{"formula": "hafnium dioxide", "sg": "No. 29", "case": "fluorine on the oxygen site, 4a position with (x, y, z) = (0.13, 0.43, 0.36)", "xc": "r2SCAN with HSE06 band edges", "emission FWHM at 300 K for hole capture in charge state 0 [eV]": 0.65}
{"formula": "cubic zirconium tungstate", "sg": "No. 198", "case": "aluminum on the zirconium site", "xc": "r2SCAN with HSE06 band edges", "remark": "further charges may be stable", "emission FWHM at 300 K for electron capture in charge state 0 [eV]": 0.80}
{"formula": "chalcopyrite magnesium silicon arsenide", "case": "silicon-on-magnesium antisite defect", "xc": "r2SCAN with HSE06 band edges", "emission FWHM at 300 K for hole capture in charge state +1 [eV]": 0.33}
{"formula": "Ba3Te2O9", "sg": "No. 194", "case": "potassium on the barium site, Wyckoff position 4f (1/3, 2/3, 0.56)", "xc": "r2SCAN with HSE06 band edges", "remark": "further charges may be stable", "emission FWHM at 300 K for electron capture in charge state 0 [eV]": 0.68}